Computed values

At the DFT-r2SCAN level, CrFe [P4/nmm] shows a mean net atomic charge of Cr from Bader analysis of 0.21 e and a mean net atomic charge of Fe from Bader analysis of -0.21 e. According to DFT-r2SCAN, Ba₄ZnAl₃ [Pmm2] has a mean net atomic charge of Ba from Bader analysis of 1.03 e, a mean net atomic charge of Zn from Bader analysis of -1.49 e and a mean net atomic charge of Al from Bader analysis of -0.88 e. At the DFT-r2SCAN level, Y₅Cu₄Al [P4/mmm] shows a mean net atomic charge of Y from Bader analysis of 1.48 e, a mean net atomic charge of Cu from Bader analysis of -1.50 e and a mean net atomic charge of Al from Bader analysis of -1.39 e. At the DFT-r2SCAN level, Co₂Ta₉Se₆ [P6̄2m] shows a mean net atomic charge of Co from Bader analysis of -1.46 e, a mean net atomic charge of Ta from Bader analysis of 1.00 e and a mean net atomic charge of Se from Bader analysis of -1.01 e. According to r²SCAN+rVV10, SrSmCuTe3 [Cmcm] has a mean net atomic charge of Sr from Bader analysis of 1.50 e, a mean net atomic charge of Sm from Bader analysis of 1.74 e, a mean net atomic charge of Cu from Bader analysis of 0.14 e and a mean net atomic charge of Te from Bader analysis of -1.13 e. At the r²SCAN+rVV10 level, Rb₃Dy₂YS₆ [C2/m] shows a mean net atomic charge of Rb from Bader analysis of 0.80 e, a mean net atomic charge of Dy from Bader analysis of 1.97 e, a mean net atomic charge of Y from Bader analysis of 2.04 e and a mean net atomic charge of S from Bader analysis of -1.40 e. According to r²SCAN+rVV10, PuBr₃·6H₂O [P2/c] has a mean net atomic charge of Pu from Bader analysis of 2.25 e, a mean net atomic charge of O from Bader analysis of -1.24 e, a mean net atomic charge of H from Bader analysis of 0.61 e and a mean net atomic charge of Br from Bader analysis of -0.71 e. According to DFT-r2SCAN, V₄W₅Mo₄ [C2/m] has a mean net atomic charge of V from Bader analysis of 0.62 e, a mean net atomic charge of W from Bader analysis of -0.34 e and a mean net atomic charge of Mo from Bader analysis of -0.20 e. At the DFT-r2SCAN level, Li3AgU3Se8 [R-3m] shows a mean net atomic charge of Li from Bader analysis of 0.91 e, a mean net atomic charge of Ag from Bader analysis of 0.40 e, a mean net atomic charge of U from Bader analysis of 1.95 e and a mean net atomic charge of Se from Bader analysis of -1.12 e. According to DFT-r2SCAN, BaYPt₂P₂ [P3̄m1] has a mean net atomic charge of Ba from Bader analysis of 1.32 e, a mean net atomic charge of Y from Bader analysis of 1.90 e, a mean net atomic charge of Pt from Bader analysis of -0.94 e and a mean net atomic charge of P from Bader analysis of -0.68 e. At the r²SCAN+rVV10 level, TaHI₆ [P1̄] shows a mean net atomic charge of Ta from Bader analysis of 1.89 e, a mean net atomic charge of H from Bader analysis of 0.10 e and a mean net atomic charge of I from Bader analysis of -0.33 e. According to DFT-r2SCAN, CaNiZnGe₂ [I4̄m2] has a mean net atomic charge of Ca from Bader analysis of 1.39 e, a mean net atomic charge of Ni from Bader analysis of -0.27 e, a mean net atomic charge of Zn from Bader analysis of 0.16 e and a mean net atomic charge of Ge from Bader analysis of -0.64 e. At the DFT-r2SCAN level, Sc₆Sb₅Se [C2/m] shows a mean net atomic charge of Sc from Bader analysis of 1.59 e, a mean net atomic charge of Sb from Bader analysis of -1.62 e and a mean net atomic charge of Se from Bader analysis of -1.45 e. At the r²SCAN+U level, hexagonal lutetium manganite [P6₃cm] shows a mean net atomic charge of Lu from Bader analysis of 2.22 e, a mean net atomic charge of Mn from Bader analysis of 1.79 e and a mean net atomic charge of O from Bader analysis of -1.34 e. At the DFT-r2SCAN level, ordered Sr₀.₅Ca₀.₅Au₂ [Immm] shows a mean net atomic charge of Sr from Bader analysis of 1.46 e, a mean net atomic charge of Ca from Bader analysis of 1.47 e and a mean net atomic charge of Au from Bader analysis of -0.73 e. According to r²SCAN+rVV10, C₃H₃F₃N₄ [P2₁/c] has a mean net atomic charge of C from Bader analysis of 1.56 e, a mean net atomic charge of H from Bader analysis of 0.49 e, a mean net atomic charge of N from Bader analysis of -1.04 e and a mean net atomic charge of F from Bader analysis of -0.67 e. At the r²SCAN+rVV10 level, Sr₂MnGaSe₅ [Cmc2₁] shows a mean net atomic charge of Sr from Bader analysis of 1.51 e, a mean net atomic charge of Mn from Bader analysis of 1.21 e, a mean net atomic charge of Ga from Bader analysis of 1.06 e and a mean net atomic charge of Se from Bader analysis of -1.06 e. At the DFT-r2SCAN level, Fr2RuF6 [P-3m1] shows a mean net atomic charge of Fr from Bader analysis of 0.96 e, a mean net atomic charge of Ru from Bader analysis of 2.19 e and a mean net atomic charge of F from Bader analysis of -0.68 e. At the DFT-r2SCAN level, BaIr₂GaGe [P4/nmm] shows a mean net atomic charge of Ba from Bader analysis of 1.25 e, a mean net atomic charge of Ir from Bader analysis of -1.02 e, a mean net atomic charge of Ga from Bader analysis of 0.53 e and a mean net atomic charge of Ge from Bader analysis of 0.25 e. At the DFT-r2SCAN level, Ca3GaO [Pm-3m] shows a mean net atomic charge of Ca from Bader analysis of 1.33 e, a mean net atomic charge of Ga from Bader analysis of -2.42 e and a mean net atomic charge of O from Bader analysis of -1.57 e. At the r²SCAN+rVV10 level, SrSn₃Te₄ [Cmmm] shows a mean net atomic charge of Sr from Bader analysis of 1.44 e, a mean net atomic charge of Sn from Bader analysis of 0.73 e and a mean net atomic charge of Te from Bader analysis of -0.91 e. At the DFT-r2SCAN level, BaIr2Cu [R3m] shows a mean net atomic charge of Ba from Bader analysis of 1.33 e, a mean net atomic charge of Ir from Bader analysis of -0.66 e and a mean net atomic charge of Cu from Bader analysis of -0.01 e. At the DFT-r2SCAN level, Co₂FeGe [P4/mmm] shows a mean net atomic charge of Co from Bader analysis of -0.17 e, a mean net atomic charge of Fe from Bader analysis of 0.38 e and a mean net atomic charge of Ge from Bader analysis of -0.03 e. At the DFT-r2SCAN level, LaSc₃Al₈ [R3m] shows a mean net atomic charge of La from Bader analysis of 0.99 e, a mean net atomic charge of Sc from Bader analysis of 1.37 e and a mean net atomic charge of Al from Bader analysis of -0.64 e. At the r²SCAN+rVV10 level, AgInZrBr6 [P-31c] shows a mean net atomic charge of Ag from Bader analysis of 0.55 e, a mean net atomic charge of In from Bader analysis of 0.79 e, a mean net atomic charge of Zr from Bader analysis of 2.26 e and a mean net atomic charge of Br from Bader analysis of -0.60 e. At the r²SCAN+rVV10 level, Ba₃SiO [Pm3̄m] shows a mean net atomic charge of Ba from Bader analysis of 1.22 e, a mean net atomic charge of Si from Bader analysis of -2.17 e and a mean net atomic charge of O from Bader analysis of -1.49 e. At the DFT-r2SCAN level, Sc₄TiZn₅ [P4/mmm] shows a mean net atomic charge of Sc from Bader analysis of 1.44 e, a mean net atomic charge of Ti from Bader analysis of 1.03 e and a mean net atomic charge of Zn from Bader analysis of -1.36 e. At the DFT-r2SCAN level, TlBi₂O₄Cl [P4/mmm] shows a mean net atomic charge of Tl from Bader analysis of 1.70 e, a mean net atomic charge of Bi from Bader analysis of 1.88 e, a mean net atomic charge of Cl from Bader analysis of -0.78 e and a mean net atomic charge of O from Bader analysis of -1.17 e. At the DFT-r2SCAN level, Ag3Mg2SbO6 [P3112] shows a mean net atomic charge of Ag from Bader analysis of 0.52 e, a mean net atomic charge of Mg from Bader analysis of 1.76 e, a mean net atomic charge of Sb from Bader analysis of 3.02 e and a mean net atomic charge of O from Bader analysis of -1.35 e. At the DFT-r2SCAN level, AgMg(SO₄)₂ [P2₁/c] shows a mean net atomic charge of Ag from Bader analysis of 1.16 e, a mean net atomic charge of Mg from Bader analysis of 1.80 e, a mean net atomic charge of S from Bader analysis of 4.11 e and a mean net atomic charge of O from Bader analysis of -1.40 e. At the DFT-r2SCAN level, Pt9Cu2In [P4/mmm] shows a mean net atomic charge of Pt from Bader analysis of -0.24 e, a mean net atomic charge of Cu from Bader analysis of 0.51 e and a mean net atomic charge of In from Bader analysis of 1.17 e. At the r²SCAN+rVV10 level, C₁₄H₉BrO₃S [P2₁] shows a mean net atomic charge of C from Bader analysis of 0.17 e, a mean net atomic charge of H from Bader analysis of 0.09 e, a mean net atomic charge of O from Bader analysis of -1.15 e, a mean net atomic charge of S from Bader analysis of 0.37 e and a mean net atomic charge of Br from Bader analysis of -0.06 e.